Simulation summary

formula  space group  case  functional  remark  thermopower S with 1e+18 carriers/cm³ at 900 K [μV/K]  thermopower S with 1e+19 carriers/cm³ at 900 K [μV/K]  thermopower S with 1e+20 carriers/cm³ at 900 K [μV/K]  thermopower S with 1e+21 carriers/cm³ at 900 K [μV/K]
Ca2Nb2O7  P21  holes  r2SCAN + spin-orbit coupling  The holes are so heavy that they may hop rather than move in bands, which the calculation assumes  840  642  444  247
sillenite-type Bi₁₂GeO₂₀  -  negative charge carriers (e⁻)  r2SCAN + spin-orbit coupling  -  -681  -483  -287  -106
BaGa2SiS6  P1  electrons  HSE06 + spin-orbit coupling  -  -588  -392  -215  -100
Ag2AuPS4  Fmm2  electrons  r2SCAN + spin-orbit coupling  -  -551  -358  -204  -98
HfZrON2  I4mm  electrons  r2SCAN + spin-orbit coupling  -  -603  -405  -208  -45
CuS2F  C2221  electrons  HSE06 + spin-orbit coupling  -  -6  -7  -9  -28
MoTeO6  R-3  electrons  HSE06 + spin-orbit coupling  -  -688  -490  -296  -127
KTmS₂  R3̄m  negative charge carriers (e⁻)  HSE06  -  -678  -480  -285  -117
AgCuCdSiS₄  I4̄  valence-band holes  HSE06 + spin-orbit coupling  -  800  602  404  214
PbGaO(BO₃)  Pnma  negative charge carriers (e⁻)  HSE06 + spin-orbit coupling  -  -740  -542  -344  -151
ZrTi₂Pt₄Sb₄  I4̄2m  valence-band holes  r2SCAN + spin-orbit coupling  The undoped crystal's own electrons and holes change the coefficient by 10 μV/K or more up to 10¹⁹ per cm³ at 900 K, and the second set's often at heavier doping and lower temperature too. Those values hang on the gap, and on giving electrons and holes the same relaxation time. HSE06 gives these bands a gap of 1.40 eV  257  549  374  188
BiMgO(AsO4)  P-1  holes  r2SCAN + spin-orbit coupling  -  760  561  363  166